Calculated properties

Task: estimate the r2SCAN+rVV10 result for cubic plumbous oxide (P2$_1$3, no. 198).
Answer: magnetic moment per formula unit 0.00 μB

Q: What does vdW-DF-cx give for Rh2VSn (I4/mmm)?
A: The total magnetic moment is 1.2 μB/formula unit.

Task: estimate the HSE06+D3 result for GeSi11C12 (P31m).
Answer: total spin moment 0.00 μB/formula unit

Task: estimate the r2SCAN+rVV10 result for Bi2RuO7 (C2/c).
Answer: total spin moment per formula unit 0.00 μB

Task: estimate the r2SCAN+rVV10 result for Li2(OH)I (Pnma).
Answer: net moment 0.00 μB/formula unit

Task: estimate the r2SCAN meta-GGA result for tetragonal AlPtBa (P4/nmm, no. 129).
Answer: net moment 0.00 μB/formula unit

Q: What does r2SCAN meta-GGA give for orthorhombic RhCaO$_3$ (Cmcm, no. 63)?
A: The magnetic moment is 1.0 μB/formula unit.

Q: What does r2SCAN meta-GGA give for hexagonal Cu$_2$CaSi (P6$_3$/mmc, no. 194)?
A: The total magnetic moment is 0.00 μB per formula unit.

Q: What does r2SCAN meta-GGA give for tetragonal PbFe$_3$Mn$_2$ (I4$_1$/amd, no. 141)?
A: The net magnetisation per formula unit is 15.70 Bohr magnetons.

Q: What does DFT (PBEsol) give for Fe2P2O7 (P21/c) (remark: other calculations of this phase find no net moment)?
A: The magnetic moment is 8.00 μB/formula unit.

Q: What does r2SCAN+U give for orthorhombic Mo$_2$GdCsO$_8$ (Pccm, no. 49) (remark: the magnetic order is undecided)?
A: The net magnetic moment is 0.00 μB per formula unit.

Q: What does r2SCAN meta-GGA give for LiSbF6 (Fm-3m)?
A: The magnetic moment is 0.00 μB per formula unit.

Q: What does r2SCAN+U give for tetragonal Fe$_2$CsF$_7$ (P4/mbm, no. 127)?
A: The net moment per formula unit is 0.00 μB.

Task: estimate the r2SCAN meta-GGA result for tetragonal CdCeAsO (P4/nmm, no. 129).
Answer: total magnetic moment per formula unit 0.00 μB

Task: estimate the r2SCAN+rVV10 result for tetragonal Bi$_3$MnCa$_6$N$_2$ (I4/mmm, no. 139) (remark: the magnetic order is undecided).
Answer: net moment per formula unit 4.22 μB

Task: estimate the PBE+U result for monoclinic Gd$_3$Si$_2$P$_4$ (C2/c, no. 15) (remark: another spin order may be lower).
Answer: magnetic moment 21.9 μB per formula unit

Q: What does HSE06 hybrid DFT give for tetragonal neodymium orthoniobate (I4$_1$/a, no. 88) (remark: another spin order may be lower)?
A: The total magnetic moment per formula unit is 3.0 μB.

Task: estimate the r2SCAN meta-GGA result for rhombohedral YLa (R3m, no. 160).
Answer: net magnetisation per formula unit 0.15 Bohr magnetons

Task: estimate the r2SCAN+rVV10 result for tetragonal LuTe$_5$ (P4/nmm, no. 129).
Answer: magnetic moment 0.00 μB per formula unit

Q: What does DFT (PBE) give for tetragonal AlMnLu (P4$_1$22, no. 91)?
A: The net moment is 0.00 μB/formula unit.

Task: estimate the r2SCAN meta-GGA result for orthorhombic sodium iodate (Pnma, no. 62).
Answer: net magnetisation per formula unit 0.00 Bohr magnetons

Q: What does r2SCAN meta-GGA give for Cd5Mn2Fe8Ga6S28 (P1)?
A: The magnetic moment is 0.00 μB per formula unit.

Task: estimate the B3LYP result for BaPbO3 (Imma).
Answer: total spin moment 0.00 μB/formula unit

Q: What does DFT (PBE) give for LiLa2Ir3 (P63/mmc)?
A: The net moment per formula unit is 0.00 μB.

Task: estimate the r2SCAN meta-GGA result for hexagonal Rh$_2$Eu$_3$LaSi$_6$ (P6/mmm, no. 191).
Answer: magnetic moment 0.00 μB per formula unit

Task: estimate the DFT-LDA result for tetragonal USiSe (I4/mmm, no. 139).
Answer: magnetic moment 1.47 μB per formula unit

Q: What does r2SCAN meta-GGA give for tetragonal bismuth sesquioxide (P-42$_1$c, no. 114)?
A: The total magnetic moment is 0.00 μB/formula unit.

Task: estimate the r2SCAN+rVV10 result for monoclinic WPtSe$_4$ (P2$_1$/m, no. 11).
Answer: magnetic moment per formula unit 0.00 μB

Task: estimate the r2SCAN meta-GGA result for Cu3Ti3O8 (R-3m) (remark: the magnetic order is undecided).
Answer: total spin moment 1.00 μB per formula unit

Q: What does r2SCAN+U give for tetragonal VTiPb$_2$O$_6$ (I4mm, no. 107)?
A: The magnetic moment per formula unit is 0.00 μB.

Q: What does HSE06 hybrid DFT give for monoclinic BiMgBeO$_6$As (P2$_1$/c, no. 14)?
A: The total magnetic moment per formula unit is 0.00 μB.

Task: estimate the r2SCAN+rVV10 result for trigonal Cu$_2$BaS$_2$ (P-3m1, no. 164).
Answer: net magnetic moment 0.00 μB per formula unit